Simulation summary

* radium plutonium tin oxide Ra2PuSnO6 (Fm-3m, cubic): r2SCAN+U principal component of the electric field gradient at the radium site 0.63 ×10²¹ V/m², asymmetry parameter of the electric field gradient at Ra 0.00, principal component of the electric field gradient at the tin site 0.44 ×10²¹ V/m², asymmetry parameter of the electric field gradient at Sn 0.00, principal component of the electric field gradient at the oxygen site 5.39 ×10²¹ V/m², asymmetry parameter of the electric field gradient at O 0.12
* Y5CoAg2 intermetallic (Pbam, orthorhombic): r2SCAN principal component of the electric field gradient at the cobalt site 3.34 ×10²¹ V/m², asymmetry parameter of the electric field gradient at Co 0.78, Co quadrupolar coupling constant C_Q (absolute value) 33.9 MHz, highest-frequency Co NQR line 6.80 MHz, principal component of the electric field gradient at the silver site -13.1 ×10²¹ V/m², asymmetry parameter of the electric field gradient at Ag 0.28
* C18H14N4O2 (P-1, triclinic): r2SCAN+rVV10 principal component of the electric field gradient at the oxygen site -15.2 ×10²¹ V/m², asymmetry parameter of the electric field gradient at O 0.31, O quadrupolar coupling constant C_Q (absolute value) 9.39 MHz, highest-frequency O NQR line 2.77 MHz
* Rh2Cu3Zn3 intermetallic (Pmmm, orthorhombic): r2SCAN principal component of the electric field gradient at the rhodium site -2.68 ×10²¹ V/m², asymmetry parameter of the electric field gradient at Rh 0.74
* BaScBS4 (P2_1/m, monoclinic): r2SCAN principal component of the electric field gradient at the barium site 7.77 ×10²¹ V/m², asymmetry parameter of the electric field gradient at Ba 0.52, Ba quadrupolar coupling constant C_Q (absolute value) 44.3 MHz, highest-frequency Ba NQR line 23.1 MHz, principal component of the electric field gradient at the scandium site -3.32 ×10²¹ V/m², asymmetry parameter of the electric field gradient at Sc 0.82
* TlMoO2(PO4) (Fddd, orthorhombic): r2SCAN principal component of the electric field gradient at the phosphorus site 2.71 ×10²¹ V/m², asymmetry parameter of the electric field gradient at P 0.83
* Sr2Cd(BO3)2 (C2/m, monoclinic): r2SCAN principal component of the electric field gradient at the strontium site 3.06 ×10²¹ V/m², asymmetry parameter of the electric field gradient at Sr 0.00, Sr quadrupolar coupling constant C_Q (absolute value) 22.6 MHz, highest-frequency Sr NQR line 3.77 MHz, principal component of the electric field gradient at the cadmium site 8.42 ×10²¹ V/m², asymmetry parameter of the electric field gradient at Cd 0.96
* Mg2Pd4Pt3 intermetallic (C2/m, monoclinic): r2SCAN principal component of the electric field gradient at the magnesium site -0.37 ×10²¹ V/m², asymmetry parameter of the electric field gradient at Mg 0.34, Mg quadrupolar coupling constant C_Q (absolute value) 1.79 MHz, highest-frequency Mg NQR line 0.526 MHz